Within DFT (PBEsol), barium orthotitanate (Ba$_{2}$TiO$_{4}$) (Fmm2, orthorhombic) is found to have a total magnetic moment of 0.00 μB/formula unit.
Within r²SCAN+rVV10, CdZn4S5 (R3m) is found to have a magnetic moment of 0.00 μB per formula unit.
Within r2SCAN meta-GGA, RbHf$_{2}$SbS$_{6}$ (C2/m, monoclinic) is found to have a net magnetic moment of 0.00 μB per formula unit.
Within HSE06 hybrid DFT, TiVPt$_{2}$Se$_{8}$ (P2/m, monoclinic) (remark: another spin order may be lower) is found to have a total magnetization per formula unit of 1.26 μB.
Within r²SCAN+U, CrVO$_{3}$ (P2$_{1}$/c, monoclinic) is found to have a total magnetic moment of 0.00 μB per formula unit.
FePtAuCu (I$\bar{4}$m2, tetragonal) was studied in MS2 (remark: another spin order may be lower), where its magnetic moment per formula unit equals 3.67 μB.
Within PBEsol+SOC, MnNi$_{2}$Mg$_{3}$ (P4/mmm, tetragonal) (remark: not the ground state) is found to have a magnetic moment of 0.00 μB per formula unit.
Within r2SCAN meta-GGA, Y2MoRuB4 (Pmn21) is found to have a total magnetic moment of 0.00 μB/formula unit.
Within r2SCAN meta-GGA, SrCaS2 (P4/mmm) is found to have a magnetic moment of 0.00 μB/formula unit.
Within r²SCAN+rVV10, Nb2SiTe4 (P-1) is found to have a net magnetic moment of 0.00 μB per formula unit.
Within r²SCAN+rVV10, Mg$_{2}$CdSe$_{3}$ (C2/m, monoclinic) is found to have a total magnetization per formula unit of 0.00 μB.
Within optB86b-vdW, Ba$_{2}$PtAl (R3m, rhombohedral) is found to have a magnetic moment of 0.00 μB per formula unit.
beta-sodium disulfide (P6$_{3}$/mmc, hexagonal) was studied in r²SCAN+rVV10, where its magnetic moment equals 0.00 μB/formula unit.
Within r2SCAN meta-GGA, Li3Mg2Ni2 (R-3m) is found to have a magnetic moment of 0.00 μB per formula unit.
Rb2LiGdCl6 (Fm-3m) was studied in DFT (PBE), where its total spin moment per formula unit equals 7.0 μB.
PHCl$_{2}$ (P$\bar{1}$, triclinic) was studied in r²SCAN+D4, where its total magnetic moment equals 0.00 μB per formula unit.
Cs$_{4}$Rb$_{3}$Fe$_{2}$F$_{11}$ (I4mm, tetragonal) was studied in r²SCAN+U, where its magnetic moment per formula unit equals 0.00 μB.
Na$_{2}$PdS$_{2}$ (Cmc2$_{1}$, orthorhombic) was studied in r²SCAN+rVV10, where its magnetic moment equals 0.00 μB per formula unit.
Within r²SCAN+rVV10, Sn$_{3}$(PO$_{4}$)F$_{3}$ (R3, rhombohedral) is found to have a total magnetic moment of 0.00 μB per formula unit.
Within r²SCAN+rVV10, Ge$_{2}$TeSe$_{3}$ (C2, monoclinic) is found to have a magnetic moment of 0.00 μB/formula unit.
In4Se3S (P63mc) was studied in r²SCAN+rVV10, where its net moment equals 0.00 μB/formula unit.
Within rev-vdW-DF2+U, CeSH (P6$_{3}$/mmc, hexagonal) is found to have a total magnetic moment of 1.0 μB per formula unit.
Fe5Si3 (Cmmm) was studied in r2SCAN meta-GGA, where its magnetic moment equals 0.00 μB per formula unit.
BaGaSn$_{2}$ (P4/nmm, tetragonal) was studied in r2SCAN meta-GGA, where its magnetic moment equals 0.00 μB/formula unit.